First-principles data

Formula  Space group  Theory  Surface energy weighted by Wulff facet area fractions [J m⁻²]  Wulff area fraction of the main facet family [%]  Particle flatness (Wulff model)  Elongation of the Wulff shape  Wulff crystal sphericity  Formation energy E_f of 5 nm NPs [eV/atom]
SnO2  P321, trigonal  r2SCAN  1.47  49  1.07  1  0.95  -1.677